Simulation summary

Ca₇Pb₆La₂Ge₆Si₃O₃₄ [P6̄], temperature: 300; r2SCAN; largest principal value of the lattice thermal conductivity tensor at room temperature calculated with the r²SCAN functional 1.25 W/(m·K); isotropic average of the lattice thermal conductivity tensor at room temperature without isotopic disorder (phonon Boltzmann equation, r2SCAN meta-GGA) 1.07 W/(m·K); four-phonon scattering fraction for heat-carrying modes at room temperature from the Boltzmann transport equation with r2SCAN 15.3 %; MFP below which phonons contribute 50% of κ_lat at room temperature (r²SCAN, BTE) 37.8 nm; phononic thermal conductivity κ_ph parallel to the crystallographic a axis at room temperature from the BTE at the r2SCAN level 0.97 W/(m·K); κ_ph(300 K) parallel to b from the Peierls–Boltzmann equation at the r²SCAN level 0.97 W/(m·K)